| Crystal | Symmetry | System | Theory | Remark | Result |
|---|---|---|---|---|---|
| 6H-perovskite Ba$_3$CaSb$_2$O$_9$ | - | free holes | HSE06 + spin-orbit coupling | The holes are so heavy that they may hop rather than move in bands, which the calculation assumes | Seebeck coefficient at 600 K (doping 1e+18 per cm³) 822 μV/K; Seebeck coefficient at 600 K (doping 1e+19 per cm³) 623 μV/K; Seebeck coefficient at 600 K (doping 1e+20 per cm³) 425 μV/K; Seebeck coefficient at 600 K (doping 1e+21 per cm³) 229 μV/K |
| Ca2CdSnCl8 | P2/m | - | r2SCAN + spin-orbit coupling | - | valence spin splitting 0.00 meV; valence spin splitting coefficient α 0.00 eV Å; conduction spin splitting 0.00 meV; conduction spin splitting coefficient α 0.00 eV Å |
| WO2(SeO3) | Cc | - | HSE06 | - | theoretical least direct gap 3.71 eV; theoretical band gap with spin-orbit coupling 3.66 eV; theoretical least direct gap with spin-orbit coupling 3.68 eV |
| CaF2 | Fm-3m | interstitial F next to interstitial H | PBE0 | - | binding energy (positive if they attract) (F_i(0) + H_i(+1) → F_i–H_i(+1)) 0.20 eV; binding energy (positive if they attract) (F_i(-1) + H_i(+1) → F_i–H_i(0)) 1.48 eV; binding energy (positive if they attract) (F_i(-1) + H_i(-1) → F_i–H_i(-2)) -0.35 eV |
| Pd$_5$Bi | #67 | ε_[100] = +1.5%, uniaxial | r2SCAN+SOC | - | density of states within about 0.4 eV of the Fermi level 0.700 states/eV per atom |
| Si | #17 | - | r2SCAN | - | distance to the next valence band 0.19 eV |
| AuGa$_2$ | #225 | - | r2SCAN | - | energy of formation -0.2 eV/atom |
| YPb$_2$ | #63 | - | r2SCAN | - | wavelength (dip in reflectance) 400 nm; reflectance (dip in reflectance) 52 % |
| TaW | Imma | - | r2SCAN | - | highest phonon energy 25 meV |
| TlTiVF$_6$ | #15 | - | r2SCAN+U | - | energy above hull 38 meV/atom; density 4.46 g/cm³; formation energy with spin-orbit coupling -3.025 eV/atom |
| ordered AlSb$_{0.75}$As$_{0.25}$ (210) surface | #215 | terminated by a half layer of Al, with Al and SbAs beneath, from the bulk band edges | HSE06 | - | surface ionization energy 5.1 eV |
| Y4PdAu2Zn | R-3m | +2% uniaxial strain along [11-20] | HSE06 | - | theoretical band gap 0.0 eV |
| K$_2$BaMo$_2$O$_8$ | #166 | mobile electrons | r2SCAN + spin-orbit coupling | - | Seebeck coefficient at 600 K (doping 1e+18 per cm³) -795 μV/K; Seebeck coefficient at 600 K (doping 1e+19 per cm³) -597 μV/K; Seebeck coefficient at 600 K (doping 1e+20 per cm³) -399 μV/K; Seebeck coefficient at 600 K (doping 1e+21 per cm³) -204 μV/K |
| α-B$_6$O(01-12)/4H SiC(11-20) interface | - | - | r2SCAN+rVV10 | - | work of separation 4.29 J/m²; shortest distance across 1.59 Å; interface dipole -0.281 eV |
| Na$_2$Sr$_3$NpO$_6$ | #12 | - | HSE06 | - | theoretical least direct gap 3.76 eV |
| Li2MnV(PO4)2F2 | P-1 | - | r2SCAN+U | - | mean electron mass 32.00 m_e |
| K$_5$AgO$_2$S | #123 | self-trapped hole (STH) | r2SCAN+rVV10 | - | trapping energy 0.43 eV; level above valence band 1.10 eV; distortion energy 0.67 eV; hopping barrier 0.11 eV |
| Sr$_2$AgAl$_3$Ge$_4$ | #115 | - | r2SCAN | - | mean interband ε2 from 800 to 2500 nm 17 |
| CuNiP$_2$O$_7$ | #2 | - | r2SCAN+U shifted to the HSE06 gap | - | onset of direct absorption at 1 per μm 3.97 eV; theoretical onset above band gap 0.04 eV; onset of direct absorption at 10 per μm 4.22 eV; direct absorption at 589 nm 0.00 per μm; efficiency of an ideal solar cell 0.5 μm thick by direct absorption 0.0 % |
| HgV$_2$(P$_2$O$_7$)$_2$ | #2 | - | r2SCAN+U shifted to the HSE06 gap | - | refractive index at 589 nm (at 39° from a) 1.77; refractive index at 589 nm (at 49° from b) 1.80; refractive index at 589 nm (at 42° from b) 1.86 |
| As2OS2 | P1 | - | r2SCAN+rVV10 shifted to the HSE06 gap | - | refractive index at long wavelengths 2.64; electronic permittivity 6.96; refractive index at 589 nm 2.95; birefringence at long wavelengths 0.366; birefringence at 589 nm 0.658; onset of direct absorption at 1 per μm 1.99 eV |
| Ba$_6$Pt$_2$S | #148 | - | r2SCAN | - | reflectance (450 nm) 14 %; reflectance (550 nm) 27 %; reflectance (633 nm) 34 %; reflectance (650 nm) 37 % |
| TaMoVCrC2 | P4mm | - | HSE06 | - | volume 11 Å³/atom |
| Sc$_3$AgS | #62 | - | r2SCAN | - | states at the Fermi level 0.58 per eV per atom |
| Sc$_4$Pd$_5$Zn | #123 | - | r2SCAN | - | mean Bader charge (Sc) 1.60 e; mean Bader charge (Pd) -1.35 e; mean Bader charge (Zn) 0.32 e |
| Nb$_3$Te$_2$ | #11 | - | r2SCAN | - | resistivity times mean free path along worst axis 42.8 ×10⁻¹⁶ Ω m² |
| BaSb2B2O7 | R32 | - | r2SCAN | - | energy above hull 8 meV/atom; cohesive energy 5.56 eV/atom; density 5.16 g/cm³; formation energy with spin-orbit coupling -2.268 eV/atom |
| K$_2$CuBr$_2$Cl | #63 | - | r2SCAN+rVV10 | - | energy above hull 71 meV/atom; cohesive energy 3.18 eV/atom; density 3.06 g/cm³ |
| Ag9ZnIn2 | P4/mmm | - | r2SCAN | - | plasma frequency 7.44 eV; rms Fermi velocity 11.6 ×10⁵ m/s; resistivity times mean free path 10.8 ×10⁻¹⁶ Ω m²; lowest plasma frequency 6.65 eV; highest plasma frequency 7.81 eV; resistivity times mean free path along best axis 10.0 ×10⁻¹⁶ Ω m² |
| C$_{18}$H$_{10}$F$_4$ | #2 | - | r2SCAN+rVV10 | - | theoretical band gap 2.7 eV |
| Bi$_2$(CO$_3$)$_3$ | #199 | - | r2SCAN | - | field gradient Vzz (Bi) 6.05 ×10²¹ V/m²; field gradient's asymmetry (Bi) 0.00; quadrupole coupling size (Bi) 61.7 MHz; highest NQR line (Bi) 10.3 MHz; field gradient Vzz (C) 3.85 ×10²¹ V/m²; field gradient's asymmetry (C) 0.23 |
| RhIr$_2$Zn$_5$ | #139 | - | r2SCAN | - | elastic constant (C11) 240 GPa; elastic constant (C12) 172 GPa; elastic constant (C13) 167 GPa; elastic constant (C33) 253 GPa; elastic constant (C44) 119 GPa; elastic constant (C66) 119 GPa |